First-principles data

Meep, on r²SCAN run on MoFe2 Laves phase finished: WGP extinction ratio at 193 nm = 11.3 dB, TM transmittance of the wire-grid polarizer at 193 nm = 29 %
Meep, on r²SCAN run on monoclinic KNi2Ir3S8 [#12], gap: HSE06, wavelength: 193, period: 100, width: 30, height: 150 finished: WGP extinction ratio at 193 nm = 33.3 dB, TM transmittance of the wire-grid polarizer at 193 nm = 27 %
Meep, on r²SCAN with the gap of HSE06 run on orthorhombic Zn3TiSn2N6 [#26] finished: WGP extinction ratio at 193 nm = 35.2 dB, TM transmittance of the wire-grid polarizer at 193 nm = 24 %
Meep, on r²SCAN+rVV10 with the gap of HSE06 run on monoclinic Pb3GeO5 [#4] finished: WGP extinction ratio at 193 nm = 36.0 dB, TM transmittance of the wire-grid polarizer at 193 nm = 27 %